r2SCAN gives Ba$_{2}$ZrNb$_{4}$O$_{9}$ (P4/mmm) a unit cell volume of 218.7 Å³, a number of formula units Z of 1 and a volume per atom of 13.67 Å³.
r2SCAN gives CaPt$_{2}$Si (R$\bar{3}$m) a volume of the unit cell (hexagonal axes, 12 atoms) of 236.0 Å³.
r2SCAN+U predicts that InMo$_{4}$O$_{6}$ (P4/mbm) has a unit cell volume (22 atoms) of 290.0 Å³ and a volume per atom of 13.18 Å³.
PBEsol gives Nb$_{2}$Pd (P4/nmm) a cell volume (Z = 2) of 99.53 Å³ and a volume per atom of 16.59 Å³.
PET-OMAD-S (machine-learned potential) predicts that Ba$_{2}$TlSbO$_{6}$ (R$\bar{3}$) has a cell volume V (hexagonal axes, 30 atoms) of 447.3 Å³.
PBEsol gives ZrCu3S4 (P-43m) a unit cell volume of 162.4 Å³, a number of atoms in the cell of 8 and a volume per atom of 20.30 Å³.
LAK predicts that NbSe$_{3}$ (P2$_{1}$/m) has a cell volume of 569.3 Å³, a number of atoms in the cell of 24 and a volume per atom of 23.72 Å³.
r2SCAN predicts that CaCu$_{2}$O$_{4}$ (Fmmm) has a volume of the conventional unit cell (Z = 4) of 351.4 Å³.
r2SCAN predicts that B$_{2}$Co$_{2}$Er (I4/mmm) has a unit-cell volume (Z = 2) of 113.8 Å³.
r2SCAN predicts that BaZrSb2O8 (P-3m1) has a cell volume V (12 atoms) of 216.1 Å³.
r2SCAN gives PdIr$_{5}$S$_{8}$ (F$\bar{4}$3m) a unit cell volume (Z = 4) of 964.3 Å³ and a volume per atom of 17.22 Å³.
PBEsol gives Sn$_{3}$SeTe$_{2}$ (P$\bar{3}$m1) a unit cell volume of 176.3 Å³ and a number of atoms in the cell of 6.
r2SCAN gives EuYSi$_{4}$N$_{7}$ (P6$_{3}$mc) a volume of the conventional unit cell (26 atoms) of 306.8 Å³ and a volume per atom of 11.80 Å³.
r2SCAN gives Li$_{2}$Ti$_{6}$H$_{7}$ (Fm$\bar{3}$m) a cell volume (60 atoms) of 552.0 Å³ and a volume per atom of 9.200 Å³.
r2SCAN predicts that K$_{4}$H$_{3}$F (I4/mmm) has a cell volume V (16 atoms) of 341.6 Å³.
PBEsol gives Ag$_{2}$HgI$_{4}$ (I$\bar{4}$2m) a unit-cell volume of 505.2 Å³ and a number of atoms in the cell of 14.
SevenNet-0 (machine-learned potential) gives NaBiTi2O6 (I-42m) a unit cell volume (20 atoms) of 233.5 Å³.
GAM predicts that Nb2RuCu (Cmmm) has a unit cell volume of 125.5 Å³, a number of atoms in the cell of 8 and a volume per atom of 15.68 Å³.
rev-vdW-DF2 predicts that SNF (P$\bar{4}$2$_{1}$c) (remark: doubtful: two programs disagree under rev-vdW-DF2) has a unit cell volume of 346.9 Å³, a number of atoms in the cell of 24 and a volume per atom of 14.45 Å³.
r2SCAN predicts that BaSn6 (Cmcm) has a conventional cell volume (Z = 4) of 959.0 Å³.
r2SCAN+U gives KAgNi$_{2}$F$_{6}$ (P4/mmm) a unit-cell volume (Z = 1) of 125.8 Å³.
r2SCAN gives Be4BPS4 (Pmn21) a unit-cell volume (Z = 2) of 277.2 Å³.
HSEsol predicts that Ba$_{4}$Ga$_{4}$SnSe$_{12}$ (P$\bar{4}$2$_{1}$c) has a unit cell volume (Z = 2) of 1194 Å³ and a volume per atom of 28.44 Å³.
SevenNet-0 (machine-learned potential) predicts that ordered Ba$_{0.5}$Sr$_{0.5}$Zr$_{0.5}$Ti$_{0.5}$O$_{3}$ (Pmmm) has a volume of the unit cell (10 atoms) of 138.9 Å³ and a volume per atom of 13.89 Å³.
r2SCAN gives PtIrSi (F$\bar{4}$3m) a unit cell volume of 179.8 Å³ and a number of atoms in the cell of 12.
r2SCAN gives Hf$_{2}$TiN (Immm) a unit cell volume (8 atoms) of 129.8 Å³ and a volume per atom of 16.22 Å³.
PET-OMat-S (machine-learned potential) predicts that SnPb$_{2}$SiCGe$_{3}$ (Amm2) has a unit cell volume (Z = 2) of 411.4 Å³.
MS2 predicts that Ga4P3As (P3m1) has a volume of the conventional unit cell of 170.1 Å³, a number of formula units Z of 1 and a volume per atom of 21.26 Å³.
r2SCAN predicts that BaNi$_{3}$Zn$_{2}$ (P6/mmm) has a unit-cell volume (6 atoms) of 97.14 Å³ and a volume per atom of 16.19 Å³.
PBE gives SnGeSi2O8 (P3) a cell volume of 225.0 Å³, a number of formula units Z of 1 and a volume per atom of 18.75 Å³.
r2SCAN predicts that CaRuSiSe$_{5}$ (Pmmn) has a conventional cell volume of 413.1 Å³ and a number of formula units Z of 2.
HSE06 gives HfTa$_{2}$ON$_{4}$ (Cmcm) a unit cell volume of 425.6 Å³ and a number of atoms in the cell of 32.